Calculated properties

| Compound | Space group | Functional | Remark | Result |
|---|---|---|---|---|
| tetragonal La2LuAlO6 | I4/m | r²SCAN | - | volume 12.7 Å³ per atom |
| SrW/a-ZrO2 | - | r²SCAN | a learned potential made the glass | work function of the parted electrode 2.778 eV; unrelaxed work of separation 3.003 J/m² |
| CuIn3Sb2Te2 | P-4m2 | r²SCAN | - | volume 32.8 Å³ per atom |
| BaSr3Ca4 | Pmn21 | r²SCAN | - | elastic constant (C11) 31.5 GPa; elastic constant (C12) 6.4 GPa; elastic constant (C13) 3.8 GPa; elastic constant (C22) 19.8 GPa; elastic constant (C23) 13.5 GPa; elastic constant (C33) 21.8 GPa |